DFT results

Formula	Space group	Theory	Remark	Result
GeLiO₅Ta	C2/c	r2SCAN	-	energy above the convex hull 8 meV/atom; cohesive energy Ec 5.97 eV per atom; density 5.64 g cm⁻³; spin-orbit-corrected formation energy per atom -2.513 eV per atom
magnesium iron chloride (Mg₃FeCl₈)	C2/m	r²SCAN+U+rVV10	-	energy above the convex hull 1 meV/atom; density 2.59 g cm⁻³
calcium silver fluoride (Ca₂AgF₆)	P4₂/mnm	r2SCAN	-	energy above the convex hull 102 meV/atom; cohesive energy Ec 4.55 eV per atom; density 3.62 g cm⁻³
B₃Ca₄O₁₀Pr	Cm	r2SCAN	4f levels left out	energy above the convex hull 0.0 meV/atom; density 3.55 g cm⁻³